{"formula": "MoC", "sg": "P6_3/mmc, no. 194", "xc": "PET-OMAD-S (machine-learned potential)", "volume of the conventional unit cell [Å³]": 47.05, "number of atoms in the cell": 4, "volume per atom [Å³]": 11.76}
{"formula": "ZrNb5N6", "sg": "R32", "xc": "PET-OMat-S (machine-learned potential)", "volume of the conventional unit cell (hexagonal axes) [Å³]": 399.7, "number of atoms in the cell": 36}
{"formula": "Cu2HgSnTe3S", "sg": "Cm, no. 8", "xc": "r2SCAN+rVV10", "volume of the conventional unit cell [Å³]": 437.8, "number of formula units Z": 2}
{"formula": "PbZn3TeSSe2", "sg": "Cm, no. 8", "xc": "PBEsol+D3(BJ)", "volume of the conventional unit cell (Z = 2) [Å³]": 383.6, "volume per atom [Å³]": 23.98}
{"formula": "Al2PAsO8", "sg": "Cmmm, no. 65", "xc": "r2SCAN+D3(BJ)", "volume of the conventional unit cell (24 atoms) [Å³]": 201.8, "volume per atom [Å³]": 8.409}
{"formula": "Pt7Ga", "sg": "Fm-3m, no. 225", "xc": "DFT-r2SCAN", "volume of the conventional unit cell [Å³]": 484.5, "number of formula units Z": 4}
{"formula": "Ac2Pt2Pb", "sg": "P4/mbm", "xc": "DFT-PBE", "volume of the conventional unit cell (10 atoms) [Å³]": 278.4}
{"formula": "KNaIn2Si2", "sg": "P4mm, no. 99", "xc": "PET-MAD-S 1.6 (machine-learned potential)", "volume of the conventional unit cell [Å³]": 161.4, "number of formula units Z": 1, "volume per atom [Å³]": 26.91}
{"formula": "Li2PdIn", "sg": "F-43m, no. 216", "xc": "DFT-PBE", "volume of the conventional unit cell (Z = 4) [Å³]": 263.1, "volume per atom [Å³]": 16.45}
{"formula": "B2 TiCu", "sg": "Pm-3m, no. 221", "xc": "DFT (LDA)", "volume of the conventional unit cell (2 atoms) [Å³]": 27.21}
{"formula": "rocksalt PbS", "xc": "DFT-PBEsol", "volume of the conventional unit cell [Å³]": 205.8, "number of formula units Z": 4, "volume per atom [Å³]": 25.72}
{"formula": "DyVB4", "sg": "Pbam, no. 55", "xc": "DFT-r2SCAN", "volume of the conventional unit cell (24 atoms) [Å³]": 239.0}
{"formula": "Rb2Sc2Bi2Se", "sg": "I4/mmm, no. 139", "xc": "optB88-vdW", "volume of the conventional unit cell (Z = 2) [Å³]": 488.7}
{"formula": "AgZnN", "sg": "P6_3/mmc, no. 194", "xc": "PBE+D3(BJ)", "volume of the conventional unit cell (Z = 2) [Å³]": 80.78, "volume per atom [Å³]": 13.46}
{"formula": "LiCaSb", "sg": "Pnma", "xc": "r2SCAN+rVV10", "volume of the conventional unit cell [Å³]": 290.9, "number of atoms in the cell": 12}
{"formula": "monoclinic MnV2O6", "xc": "r2SCAN+U", "volume of the conventional unit cell [Å³]": 203.0, "number of formula units Z": 2}